DFT results

Calculations on Ti3Ru2Ir [P4/mmm] with PBEsol yield a cell volume (6 atoms) of 85.66 Å³.
With r2SCAN, we obtain for Y2FeB6 [Pbam] a cell volume (36 atoms) of 370.8 Å³ and a volume per atom of 10.30 Å³.
With optB88-vdW, we obtain for antifluorite Rb2S [Fm-3m] a cell volume of 466.1 Å³ and a number of formula units Z of 4.
Calculations on orthorhombic Ag2CdSnSSe3 [Amm2] with PBEsol yield a cell volume of 845.8 Å³ and a number of formula units Z of 4.
With r2SCAN, we obtain for orthorhombic InGa3O6 [Pna21] a cell volume of 440.0 Å³ and a number of formula units Z of 4.
Calculations on Ti2Ta3Si4 [P21/c] with MACE-MPA-0 (machine-learned potential) yield a cell volume (Z = 2) of 285.1 Å³.
With r2SCAN+U, we obtain for orthorhombic InMoO4 [Cmmm] a cell volume (12 atoms) of 144.6 Å³.
With HSE06+D3(BJ), we obtain for hexagonal SnWS4 [P-6m2] a cell volume of 113.6 Å³, a number of formula units Z of 1 and a volume per atom of 18.93 Å³.
With MACE-MPA-0 (machine-learned potential), we obtain for tetragonal In2Ga2BSb5 [I-4m2] a cell volume of 593.1 Å³ and a number of formula units Z of 2.
Calculations on orthorhombic AlB5P6 [Amm2] with PBE+D3(BJ) yield a cell volume of 392.3 Å³ and a number of formula units Z of 2.
With SevenNet-l3i5 (machine-learned potential), we obtain for monoclinic CoNi2Pd [P2/m] a cell volume of 48.69 Å³ and a number of formula units Z of 1.
Calculations on triclinic Pa2GeO6 [P-1] with r2SCAN+rVV10 yield a cell volume of 249.7 Å³, a number of atoms in the cell of 18 and a volume per atom of 13.87 Å³.
With r2SCAN+rVV10, we obtain for tetragonal AgHg2AlSe4 [I-42m] a cell volume (Z = 2) of 425.1 Å³.
Calculations on rhombohedral Ru2N [R-3m] with r2SCAN yield a cell volume (hexagonal axes, Z = 3) of 99.27 Å³ and a volume per atom of 11.03 Å³.
With r2SCAN, we obtain for HfZrSnO6 [P3m1] a cell volume of 97.75 Å³ and a number of atoms in the cell of 9.
Calculations on Y2Rh5Zn2Sb [P4/mbm] with r2SCAN yield a cell volume of 335.8 Å³ and a number of formula units Z of 2.
Calculations on tetragonal ZnGa2S4 [P-42m] with r2SCAN yield a cell volume (Z = 1) of 145.1 Å³.
With MACE-MPA-0 (machine-learned potential), we obtain for rhombohedral Cs2NaCoF6 [R-3m] a cell volume (hexagonal axes) of 1118 Å³ and a number of formula units Z of 6.
With r2SCAN, we obtain for HfZrAuZn [Amm2] a cell volume of 153.8 Å³ and a number of atoms in the cell of 8.
With r2SCAN, we obtain for hexagonal SrCu4Si [P-6m2] a cell volume of 95.64 Å³ and a number of formula units Z of 1.
With PBE, we obtain for bcc Fe [Im-3m] a cell volume of 22.71 Å³ and a number of atoms in the cell of 2.
Calculations on anti-Th3P4-type La4Bi3 with r2SCAN+rVV10 yield a cell volume of 959.8 Å³, a number of formula units Z of 4 and a volume per atom of 34.28 Å³.
Calculations on rhombohedral Fe7Co [R-3m] with PBEsol yield a cell volume (hexagonal axes, 24 atoms) of 262.3 Å³.
With PBEsol, we obtain for cubic Na3VSe4 [I-43m] a cell volume of 381.6 Å³ and a number of formula units Z of 2.
Calculations on Ba3Pd3Zn3Ga2Si [Cm] with r2SCAN yield a cell volume of 581.7 Å³ and a number of formula units Z of 2.
Calculations on orthorhombic SiGe [Imm2] with MACE-MPA-0 (machine-learned potential) yield a cell volume of 260.3 Å³ and a number of formula units Z of 6.
With PET-OMat-S (machine-learned potential), we obtain for rock-salt SnSb [Fm-3m] a cell volume (8 atoms) of 236.0 Å³.
Calculations on orthorhombic CaY2O4 [Pnma] with r2SCAN yield a cell volume (28 atoms) of 386.4 Å³ and a volume per atom of 13.80 Å³.
With PBEsol, we obtain for Pb3ZnSe4 [P-43m] a cell volume (8 atoms) of 271.9 Å³.
With r2SCAN+D3(BJ), we obtain for monoclinic Sb2SeTe2 [C2/m] a cell volume (10 atoms) of 308.9 Å³.
Calculations on orthorhombic HgAg4 [Immm] with optPBE-vdW yield a cell volume of 190.6 Å³ and a number of atoms in the cell of 10.
Calculations on trigonal Hf2TiC3 [P-3m1] with PET-MAD-S 1.6 (machine-learned potential) yield a cell volume (Z = 1) of 70.53 Å³.